First-principles data

Sc3Ir2Zn (P4/mmm, tetragonal)
functional: r²SCAN
wavelength (dip in reflectance): 390 nm
reflectance (dip in reflectance): 33 %

CaNiZnSi2 (I-4m2, tetragonal)
functional: r²SCAN
wavelength (dip in reflectance): 680 nm
reflectance (dip in reflectance): 31 %